DFT results

r2SCAN+rVV10 with HSE06 band edges gives an orthorhombic BeO2H2(001)/cubic InAs(110) junction a valence band offset Ev(film) − Ev(substrate) of -4.57 eV and a conduction band offset Ec(film) − Ec(substrate) of 2.74 eV.
r2SCAN+rVV10 with HSE06 band edges gives a cubic ZnS(110)/tetragonal InGaP2(001) [zincblende (100)] junction a valence band offset Ev(film) − Ev(substrate) of -0.87 eV and a conduction band offset Ec(film) − Ec(substrate) of 0.76 eV.
r2SCAN+rVV10 with dielectric-dependent hybrid r2SCAN band edges predicts that a tetragonal ZnSnAs2(110)/tetragonal InGaP2(100) [zincblende (110)] junction (remark: not checked against measurements) has a valence band offset Ev(film) − Ev(substrate) of 0.51 eV and a conduction band offset Ec(film) − Ec(substrate) of -0.77 eV.
r2SCAN+rVV10 with HSE06 band edges gives a cubic RbCl(110)/hexagonal CdS(11-20) junction a valence band offset Ev(film) − Ev(substrate) of -1.88 eV and a conduction band offset Ec(film) − Ec(substrate) of 2.22 eV.
r2SCAN+rVV10 with HSE06 band edges predicts that R-3c RhF3(10-14) on I4/mmm CaO2(001) has a valence band offset Ev(film) − Ev(substrate) of 0.372 eV and a conduction band offset Ec(film) − Ec(substrate) of -1.54 eV.
r2SCAN+rVV10 with HSE06 band edges gives a hexagonal GaN(0001)A/trigonal HfS2(0001) junction a valence band offset Ev(film) − Ev(substrate) of -1.41 eV and a conduction band offset Ec(film) − Ec(substrate) of -0.0613 eV.
r2SCAN+rVV10 with HSE06 band edges gives an orthorhombic Sr3As4(110)/hexagonal InN(11-20) junction a valence band offset Ev(film) − Ev(substrate) of 0.965 eV and a conduction band offset Ec(film) − Ec(substrate) of 1.41 eV.
r2SCAN+rVV10 with HSE06 band edges predicts that a cubic Ge(100)/cubic Ba2MgWO6(100) junction has a valence band offset Ev(film) − Ev(substrate) of 3.19 eV and a conduction band offset Ec(film) − Ec(substrate) of -0.427 eV.
r2SCAN+rVV10 with HSE06 band edges gives a cubic CdS(110)/cubic ZnTe(110) junction a valence band offset Ev(film) − Ev(substrate) of -1.27 eV.
r2SCAN+rVV10 with HSE06 band edges predicts that an orthorhombic MgB7(010)/orthorhombic Na2S5(110) junction has a valence band offset Ev(film) − Ev(substrate) of 0.74 eV and a conduction band offset Ec(film) − Ec(substrate) of 0.12 eV.
r2SCAN+rVV10 with HSE06 band edges gives I-42d ZnSiAs2(100) on P-4m2 AlInP2(001) [zincblende (100)], fit 4 (remark: not checked against measurements) a valence band offset Ev(film) − Ev(substrate) of 0.59 eV and a conduction band offset Ec(film) − Ec(substrate) of 0.09 eV.
r2SCAN+rVV10 with HSE06 band edges gives a cubic Bi4Si3O12(110)/cubic In2O3(110) junction a valence band offset Ev(film) − Ev(substrate) of 0.78 eV.